Calculations on RaPb2(CO3)2F2 (R-3m) with r2SCAN+rVV10 yield a cell volume per atom of 14 Å³ per atom.